DFT results

| compound | symmetry | theory | hull distance [meV/atom] | atomization energy per atom [eV per atom] | D_calc [g/cm³] | SOC-corrected formation energy [eV per atom] |
|---|---|---|---|---|---|---|
| monoclinic HgGaCl3 | P2_1, No. 4 | r²SCAN+rVV10 | 7 | 2.63 | 4.95 | -1.082 |